DFT results

[r2SCAN] Ba2NdTaO6 in Fm-3m (remark: 4f levels left out): calculated band gap = 3.92 eV
[r2SCAN + spin-orbit coupling] ordered Sc₀.₂₅Al₀.₇₅N in Cm, no. 8, electrons in the conduction band: maximum S²σ/τ at 300 K for abs(S) ≥ 100 μV/K = 14 ×10¹⁰ W/(m K² s)
[r2SCAN] cesium trivanadate in P2₁/m, no. 11: incompressibility = 32 GPa
[r2SCAN] V₂RhPd₂ in I4/mmm, no. 139 (remark: metallic, and in good metals electrons carry most of the heat): Pugh's ductility index (B/G) = 2.24, speed of longitudinal sound waves = 5.59 km/s, shear wave velocity = 2.96 km/s, mean sound speed = 3.31 km/s, Debye characteristic temperature = 409 K, κph,min = 1.1 W/mK
[r2SCAN with HSE06 band edges] HfGeO4 in I41/a, Al on Ge's site: FWHM at 300 K of the luminescence from electron capture by a centre of charge 0 = 0.69 eV
[HSE06] Fr₂RbBiF₆ in Fm3̄m, no. 225: volume per atom = 24.6 Å3/atom
[r2SCAN] Ti₃AuO in Cmcm, no. 63: shear modulus = 79.9 GPa, elastic modulus = 208 GPa, transverse contraction ratio = 0.30, theoretical density = 8.41 g/cm³, bulk modulus = 176 GPa, universal elastic anisotropy (AU) = 0.06
[r2SCAN+rVV10 with HSE06 band edges] Ag₃NbSe₂S₂ in Cmm2, no. 35, V_Se (remark: further charges may be stable): E(-/0) - E_VBM = 2.08 eV, E_CBM - E(-/0) = 0.20 eV
[r2SCAN+D3(BJ)] C₇H₆N₄Se₃ in P1̄, no. 2: hole conductivity effective mass (directional harmonic mean) = 3.354 mₑ
[r2SCAN] Ca₂IrSi in Amm2, no. 38: N(EF) = 0.44 per eV per atom
[r2SCAN] La₂NiZn₃ in Pmm2, no. 25: volume per atom = 21.9 Å3/atom
[r2SCAN+U] BaAg₂MnV₂O₈ in P3̄, no. 147: distance to the convex hull = 8 meV per atom, theoretical density = 5.43 g/cm³
[PBEsol] YZn2Ga2 in I4/mmm: volume per atom = 17.5 Å3/atom
[r2SCAN] La₂Zn₂Ga in C2/m, no. 12: CIELAB lightness = 81, CIE a* = -1, CIELAB b* (+ yellow, − blue) = 1, colour coordinate C* (CIELAB) = 2
[LDA] In₂Sn in C2/m, no. 12 (remark: doubtful): density of electronic states g(E) within roughly 0.2 eV on either side of the Fermi level = 0.442 states/eV per atom
[HSEsol] Au₃GaAl₂ in P2₁/m, no. 11: density of electronic states g(E) within roughly 0.4 eV on either side of the Fermi level = 0.231 states/eV per atom
[r2SCAN] Ga₂Ge₂As in I4₁/amd, no. 141: √⟨v_F²⟩ = 5.21 10⁵ m/s, plasma frequency along the a axis = 3.96 eV, ωp,b = 3.96 eV, ħω_p,c = 2.12 eV
[r2SCAN+U] TlCuAsO₄ in C2/c, no. 15: Néel temperature TN = 21 K, mean-field estimate of the ordering temperature = 113 K, θCW = -108 K, bandwidth of spin-wave excitations = 59 meV, maximum spin wave speed c_max = 31 km/s
[r2SCAN] ordered Ta₀.₅Nb₀.₅N in P6̄m2, no. 187: magnetization M = 0.00 μB per atom
[r2SCAN] LaZnSi in P6₃/mmc, no. 194: shear modulus = 62.3 GPa, elastic modulus = 149 GPa, transverse contraction ratio = 0.19, theoretical density = 5.71 g/cm³, bulk modulus = 80.5 GPa, universal elastic anisotropy (AU) = 0.10
[r2SCAN] K₂PaWO₆ in Fm3̄m, no. 225: maximum oxygen nuclear quadrupole resonance (NQR) frequency = 0.309 MHz
[r2SCAN] La₄FeGa in P1̄, no. 2: EFG tensor eigenvalue Vzz for Fe = -1.51 ×10²¹ V/m², asymmetry parameter η of the Fe EFG tensor = 0.70, EFG tensor eigenvalue Vzz for Ga = -3.16 ×10²¹ V/m², asymmetry parameter η of the Ga EFG tensor = 0.78, Ga quadrupolar coupling magnitude = 13.1 MHz, maximum gallium nuclear quadrupole resonance (NQR) frequency = 7.18 MHz
[r2SCAN + spin-orbit coupling] CrTiSe3 in P21/m: μ_orb of Ti (spins ∥ b) = -0.014 μB
[a dielectric-dependent hybrid + spin-orbit coupling] β-(AlₓIn₁₋ₓ)₂O₃ (x = 0.75)/β-(AlₓGa₁₋ₓ)₂O₃ (x = 0.125), pseudomorphic on β-Al₀.₂₅Ga₁.₇₅O₃(001) (remark: this method failed a lab check: barrier for holes): valence band offset of the first layer with respect to the second layer = -0.264 eV